Simulation summary

crystal & symmetry & method & width of the hyperbolic range of photon energy [eV] & chroma C* & lightness L* & redness a* & yellowness b* & least plasma energy over polarisations [eV] \\
\hline
SrPd3Ga2 & P6/mmm & r²SCAN & 0.00 & 12 & 84 & -3 & 12 & 2.58 \\
Ag$_{3}$Sn$_{2}$Sb & No. 194 & r²SCAN & 0.00 & 2 & 92 & -1 & 2 & 6.16 \\
NiAuSb2 & P-3m1 & r²SCAN & 0.00 & 4 & 84 & 1 & 4 & 5.03 \\
L10 PdCd & - & r²SCAN & 0.00 & 6 & 79 & 4 & 5 & 6.33 \\
Y$_{2}$PtAg & No. 26 & r²SCAN & 0.00 & 7 & 75 & 4 & 6 & 2.84 \\
MgHgPb & I4mm & r²SCAN & 0.00 & 2 & 92 & 0.00 & 2 & 5.37 \\
NaCu2O3 & Cmmm & r²SCAN & 0.88 & 2 & 56 & 2 & 1 & 0.45 \\
NiAs-type titanium arsenide & No. 194 & r²SCAN & 0.00 & 3 & 73 & 1 & 3 & 2.98 \\
MgPd$_{4}$In$_{2}$Si & No. 123 & r²SCAN & 0.00 & 19 & 78 & -6 & 18 & 6.73 \\
URe3C & Pm-3m & r²SCAN & 0.00 & 1 & 82 & -1 & 1 & 4.44 \\
MgGa$_{3}$ & No. 139 & r²SCAN & 0.00 & 1 & 95 & 0.00 & 1 & 8.21 \\
Ga3Al5 & Cmmm & r²SCAN & 0.00 & 0.00 & 97 & 0.00 & 0.00 & 11.82 \\